monoclinic hafnium oxide (P21/c), pair made of lutetium incorporated on the hafnium sublattice and zirconium incorporated on the hafnium sublattice / HSE / binding energy (positive if they attract) (Fermi level at the host's own trapped hole's level) 0.02 eV / binding energy (positive if they attract) (Fermi level at mid-gap) 0.02 eV / binding energy (positive if they attract) (Fermi level at the conduction band's bottom) -0.09 eV / binding energy (positive if they attract) (between neutral defects) 0.00 eV